Simulation summary

With TM, we obtain for Ga2AlP2Sb (I-4m2) (at 4.5 GPa) (remark: doubtful: the cell may not be fully relaxed) a volume of 21.5 Å³ per atom.
With r²SCAN+rVV10, we obtain for Ge2Te (P-3m1, trigonal) a volume of 26.4 Å³ per atom.